Computed values

* hexagonal Cr2GaC (chromium gallium carbide) (space group P6_3/mmc, #194), dilute Al dopant: r²SCAN (remark: it replaces Ga) solution energy referenced to the solute chemical potential at saturation 0.15 eV, volume difference relative to the pure host 0.0 Å³ per solute atom
* trigonal NaHf2N3 (space group P-3m1, #164), +0.5% biaxial strain in the (0001) plane: M06 computed minimum direct band gap 4.519 eV
* orthorhombic Cr2RhWO8 (space group Cmmm, #65): r²SCAN+U energy above the convex hull 23 meV atom⁻¹, ρ 6.91 g/cm³
* Ca2LaGeN (space group P4/mmm): HSE HSE06 bulk modulus 70 GPa, shear modulus calculated with the HSE06 hybrid functional 57 GPa, E (HSE06) 134 GPa
* orthorhombic Ti6NbIr5 (space group Immm, #71): r²SCAN ε_2^inter(3 eV) 18, ε_2^inter(5 eV) 15
* Cu (copper): r²SCAN+D3(BJ) electronic density of states near the Fermi level (within about 0.2 eV) 0.281 states/eV per atom, avg. Fermi velocity v_F 11.46 10⁵ m/s, direction-averaged Drude plasma frequency 9.370 eV, direction-averaged resistivity scaling figure of merit (ρ_0λ) 6.461 10⁻¹⁶ Ω m²; vs measured: plasma energy 9.3 eV (bulk)
* Cd3SnS3Se (space group P4/mmm), on the lattice of Cd3ZnS3Se: HSE electronic density of states near the Fermi level (within about 0.2 eV) 0.099 states/eV per atom
* orthorhombic Cs2LiVS4 (space group Fddd, #70): r²SCAN+SOC Seebeck coefficient at zero doping and 900 K with 1/τ(E) ∝ DOS(E) -510 μV/K